DFT results

CoPtSi2 in P21 / PBE / unit cell volume (8 atoms): 102.7 Å³ / volume per atom: 12.84 Å³
BaSiN2O8 in C2/m / SevenNet-0 (machine-learned potential) / unit cell volume (Z = 2): 275.5 Å³
Ag-Al compound AgAl3 in P-6m2, hexagonal / PBEsol / volume of the unit cell: 65.28 Å³ / number of atoms in the cell: 4
C6N4 in P21/c, monoclinic / r2SCAN+rVV10 / cell volume: 297.2 Å³ / number of atoms in the cell: 20
Hf4N2O5 in I4cm, tetragonal / MACE-MPA-0 (machine-learned potential) / volume of the conventional unit cell: 1035 Å³ / number of atoms in the cell: 88
Ni2SSe in P21/m, monoclinic / r2SCAN+rVV10 / unit cell volume: 493.8 Å³ / number of formula units Z: 8
Ag7Cu in Fm-3m / MACE-MPA-0 (machine-learned potential) / unit cell volume (Z = 4): 556.2 Å³ / volume per atom: 17.38 Å³
L12 Al3V / r2SCAN / unit-cell volume: 60.16 Å³ / number of atoms in the cell: 4